DFT results

trigonal Na2CoTe2F (No. 164) by r²SCAN+rVV10 => unit cell volume 237.0 Å³, number of formula units Z 2, volume per atom 19.75 Å³
trigonal InGaAsSb (No. 156) by DFT (PBEsol) => unit cell volume 114.1 Å³, number of formula units Z 1
Zr5Mn (Cmmm) by r2SCAN meta-GGA => unit cell volume (Z = 2) 252.7 Å³, volume per atom 21.06 Å³
CoPd3Ni2 (Amm2) by PET-OMat-S (machine-learned potential) => unit cell volume (Z = 2) 159.8 Å³
hexagonal BaF2 by PET-MAD-S 1.6 (machine-learned potential) => unit cell volume 101.2 Å³, number of formula units Z 2
cubic Rb2SiH6 (No. 225) by DFT-LDA => unit cell volume (Z = 4) 478.6 Å³
monoclinic ordered WSe0.5Te1.5 (No. 6) by PBE+D3(BJ) => unit cell volume (12 atoms) 285.4 Å³
anatase TiO2 (I41/amd) by CHGNet 0.3.0 (machine-learned potential) => unit cell volume (Z = 4) 140.6 Å³, volume per atom 11.72 Å³
monoclinic Cu2SiSe3 (No. 9) by r²SCANh => unit cell volume (Z = 4) 495.8 Å³
hexagonal Na2SeO (No. 187) by DFT (PBE) => unit cell volume (8 atoms) 158.2 Å³
orthorhombic MnNi5 intermetallic (No. 65) by MACE-MPA-0 (machine-learned potential) => unit cell volume (Z = 2) 135.1 Å³
rhombohedral actinium bismuth telluride Ac3BiTe6 (No. 167) by r²SCAN+rVV10 => unit cell volume (hexagonal axes) 2179 Å³, number of formula units Z 6
B2NP (P-6m2) by rev-vdW-DF2 => unit cell volume 48.79 Å³, number of formula units Z 1
rhombohedral thallium thulium telluride TlTmTe2 (No. 166) by DFT (PBE) => unit cell volume (hexagonal axes) 414.5 Å³, number of atoms in the cell 12
tetragonal LaCuOTe (No. 129) by BLYP => unit cell volume 177.0 Å³, number of atoms in the cell 8
monoclinic Rb2K2AgAuP2 (No. 6) by DFT (PBEsol) => unit cell volume (16 atoms) 460.9 Å³, volume per atom 28.80 Å³
V8Mn2O15F5 (Amm2) by PBE+U => unit cell volume 663.0 Å³, number of formula units Z 2
tetragonal copper vanadium oxide CuVO3 (No. 139) by r²SCAN+U => unit cell volume 1795 Å³, number of atoms in the cell 40
orthorhombic HfSO5 (No. 62) by DFT (PBE) => unit cell volume (Z = 4) 455.3 Å³
monoclinic NaLi5(CO3)3 (No. 5) by HSE06 hybrid DFT => unit cell volume (72 atoms) 756.0 Å³, volume per atom 10.50 Å³
orthorhombic PdAuSn8 intermetallic (No. 21) by r2SCAN meta-GGA => unit cell volume 495.6 Å³, number of atoms in the cell 20, volume per atom 24.78 Å³
altaite (PbTe) by r²SCAN0 => unit cell volume (8 atoms) 276.0 Å³
monoclinic K2Ge2O5 (No. 9) by HSE06 hybrid DFT => unit cell volume (Z = 12) 1857 Å³, volume per atom 17.19 Å³
rhombohedral lanthanum oxide La2O3 (No. 167) by PET-OMat-S (machine-learned potential) => unit cell volume (hexagonal axes) 536.7 Å³, number of formula units Z 6, volume per atom 17.89 Å³